First-principles data

CrNi6Zn in P4/mmm by DFT (r2SCAN) -> energy above hull 2 meV/atom, cohesive energy 4.17 eV/atom, states at Fermi level 0.90 per eV per atom, unenhanced Sommerfeld coefficient 16.88 mJ/(mol K²), density 8.91 g/cm³
tetragonal Y-Hf-Pt compound Y2HfPt9 in P4/mmm, tetragonal by DFT (r2SCAN) -> energy above hull 1 meV/atom, cohesive energy 6.58 eV/atom, states at Fermi level 0.52 per eV per atom, unenhanced Sommerfeld coefficient 14.6 mJ/(mol K²), density 17.39 g/cm³, formation energy with spin-orbit coupling -1.059 eV/atom
La2RhGe6 in P-3m1 by DFT (r2SCAN) -> energy above hull 103 meV/atom, cohesive energy 4.66 eV/atom, states at Fermi level 0.30 per eV per atom, unenhanced Sommerfeld coefficient 6.30 mJ/(mol K²), density 7.49 g/cm³
tetragonal Hf-Pd-In compound HfPd12In3 in P4/mmm, tetragonal by DFT (r2SCAN) -> energy above hull 17 meV/atom, cohesive energy 4.52 eV/atom, states at Fermi level 0.56 per eV per atom, unenhanced Sommerfeld coefficient 21.3 mJ/(mol K²), density 11.71 g/cm³, formation energy with spin-orbit coupling -0.592 eV/atom
orthorhombic CuMnTiS4 (copper manganese titanium sulfide) in Imma, orthorhombic by DFT (r2SCAN) -> energy above hull 3 meV/atom, cohesive energy 4.45 eV/atom, states at Fermi level 0.27 per eV per atom, unenhanced Sommerfeld coefficient 4.41 mJ/(mol K²), density 3.94 g/cm³
tetragonal Nb2Ru5AlSi2 (niobium ruthenium aluminum silicide) in P4/mbm, tetragonal by DFT (r2SCAN) -> energy above hull 83 meV/atom, cohesive energy 6.31 eV/atom, states at Fermi level 0.27 per eV per atom, unenhanced Sommerfeld coefficient 6.3 mJ/(mol K²), density 9.00 g/cm³
YPtSn3 in I4mm by DFT (r2SCAN) -> energy above hull 268 meV/atom, cohesive energy 4.36 eV/atom, states at Fermi level 0.25 per eV per atom, unenhanced Sommerfeld coefficient 2.90 mJ/(mol K²), density 8.38 g/cm³, formation energy with spin-orbit coupling -0.430 eV/atom
tetragonal V-Cr-Rh compound V3Cr2Rh in P4/mmm, tetragonal by DFT (r2SCAN) -> energy above hull 71 meV/atom, cohesive energy 4.58 eV/atom, states at Fermi level 0.84 per eV per atom, unenhanced Sommerfeld coefficient 11.82 mJ/(mol K²), density 7.66 g/cm³
Tl5AsSe in P21/m by r2SCAN+rVV10 -> energy above hull 29 meV/atom, cohesive energy 2.67 eV/atom, states at Fermi level 0.18 per eV per atom, unenhanced Sommerfeld coefficient 3.01 mJ/(mol K²), density 9.16 g/cm³, formation energy with spin-orbit coupling -0.116 eV/atom
monoclinic Ta2RhTe6 (tantalum rhodium telluride) in C2/m, monoclinic by r2SCAN+rVV10 -> energy above hull 66 meV/atom, cohesive energy 4.56 eV/atom, states at Fermi level 0.43 per eV per atom, unenhanced Sommerfeld coefficient 9.18 mJ/(mol K²), density 8.58 g/cm³, formation energy with spin-orbit coupling -0.393 eV/atom
monoclinic La4ScS7 (lanthanum scandium sulfide) in Cm, monoclinic by r2SCAN+rVV10 -> energy above hull 46 meV/atom, cohesive energy 5.99 eV/atom, states at Fermi level 0.14 per eV per atom, unenhanced Sommerfeld coefficient 4.1 mJ/(mol K²), density 4.59 g/cm³
orthorhombic CrCoH (chromium cobalt hydride) in Pmma, orthorhombic by DFT (r2SCAN) -> energy above hull 79 meV/atom, cohesive energy 3.44 eV/atom, states at Fermi level 0.30 per eV per atom, unenhanced Sommerfeld coefficient 2.16 mJ/(mol K²), density 7.47 g/cm³